(211)-oriented cubic perovskite SrNbO3 surface in Pm-3m by r²SCAN -> E_surf 1.48 J m-2
magnesium niobate (MgNb2O6) in Pbcn, (110) facet, outermost layer O, subsurface O and MgNb by r²SCAN -> E_surf 1.14 J m-2
HoHfB4 in P6/mmm, (0001) surface by r²SCAN -> E_surf 2.95 J m-2
(10-12)-oriented UPdSb surface in P6_3/mmc, outermost layer PdSb, subsurface 2 U by r²SCAN -> E_surf 0.91 J m-2
(100)-oriented SrCo2N2 surface in I4/mcm, 12.0 Å slab by SCAN+rVV10 (remark: doubtful: it includes the strain energy of another functional's geometry) -> E_surf 2.27 J m-2
(0001)-oriented Sr9In3O2 surface in P-3m1, outermost layer In, subsurface 3 Sr by r²SCAN -> E_surf 0.61 J m-2
(010)-oriented NaAuSe2 surface in P2_1/c, 12.5 Å slab by rMS-RPBEl (remark: doubtful: it includes the strain energy of another functional's geometry) -> E_surf 0.59 J m-2
(110)-oriented LiRhHfO4 surface in Imma by r²SCAN -> E_surf 1.38 J m-2
CdTeO3 in Pbca, (102) surface by r2SCAN+rVV10 -> E_surf 0.55 J m-2
(301)-oriented Tc2SBr2Cl4 surface in C2/m by r2SCAN+rVV10 -> E_surf 0.14 J m-2
(010)-oriented Mg3RhGa2 surface in Immm, 8.8 Å slab by HSE (remark: doubtful: it includes the strain energy of another functional's geometry) -> E_surf 0.97 J m-2
Sc2MgO in R-3m, (10-11) surface, ending in half a plane of Mg over Sc by r²SCAN -> E_surf 1.27 J m-2